First-principles data

Pt₅Ge (space group C2/m), (13-1) slab
functional: r2SCAN
work function: 5.50 eV

ScGe₂ (space group Cmcm), (001) plane strained biaxially by +1%
functional: HSE06
lowest optical phonon at the zone centre (negative if imaginary): 83.79 cm⁻¹

YNiHgSn₂ (space group I-4m2)
functional: SOGGA
lowest optical phonon at the zone centre (negative if imaginary): -36.80 cm⁻¹

Cu₃SbTe₃Se (space group Cm)
functional: PET-OMAD-S (machine-learned potential)
transverse speed of sound in a polycrystal: 1.667 km/s
elastic Debye temperature: 188.8 K

LiYSiO₄ (space group Pnma)
functional: HSE06
electronic permittivity: 2.91
refractive index: 1.70
birefringence: 0.036
reflectance below the gap: 0.068
electronic polarisability: 7.76 Å³ per formula unit

Y₁₀Sn₄C₃ (space group I4/mmm)
functional: r2SCAN
mean interband ε2 from 800 to 2500 nm: 15

Tl₂SrCu₂F₇ (space group I4/mmm)
functional: HSE06
calculated least direct gap: 0.44 eV

Hf₃Te₂ (space group I4/mmm)
functional: r²SCAN+D4
exfoliation energy: 20.4 meV/Å²
exfoliation energy without the dispersion term: 8.14 meV/Å²

CsK₂SrCl₅ (space group Immm)
functional: HSE06
calculated least direct gap: 5.94 eV
calculated band gap with spin-orbit coupling: 5.90 eV

Rb₂TlAsO₄ (space group Imm2)
functional: r²SCAN+D3(BJ)-ATM
formation energy: -1.66 eV/atom

AgPd(IO3)3 (space group P-1)
functional: r2SCAN
elastic constant (C24): 4.7 GPa
elastic constant (C25): -0.6 GPa
elastic constant (C26): 1.3 GPa
elastic constant (C34): -7.7 GPa
elastic constant (C35): -3.1 GPa
elastic constant (C36): -4.9 GPa

Ni₂BiS (space group Pmma)
functional: r²SCAN+rVV10
electrons per atom (filled shells, S 3p): 4.6
band centre from the Fermi level (filled shells, S 3p): -5.20 eV

La11Co5In (space group C2/m)
functional: r2SCAN
electrons per atom (filled shells, In 5s): 1.3
band centre from the Fermi level (filled shells, In 5s): -5.21 eV
electrons per atom (filled shells, In 5p): 2.3
band centre from the Fermi level (filled shells, In 5p): -1.07 eV

Fr₂NpO₃ (space group Cmc2₁)
functional: r²SCAN+rVV10
energy above hull: 13 meV/atom
density: 8.29 g/cm³
formation energy with spin-orbit coupling: -2.499 eV/atom

3R-AgNiO₂
functional: r²SCAN+U
field gradient Vzz (Ag): -17.0 ×10²¹ V/m²
field gradient's asymmetry (Ag): 0.00
field gradient Vzz (Ni): 0.06 ×10²¹ V/m²
field gradient's asymmetry (Ni): 0.00
quadrupole coupling size (Ni): 0.231 MHz
highest NQR line (Ni): 0.115 MHz

non-crystalline Al₀.₅Ta₀.₅O₂
functional: r²SCAN+rVV10
remark: a learned potential made the glass
Cahill-Pohl minimum thermal conductivity at 300 K: 0.94 W/(m K)
Cahill-Pohl minimum thermal conductivity at high temperature: 1.0 W/(m K)
longitudinal speed of sound: 4.89 km/s
transverse speed of sound: 2.68 km/s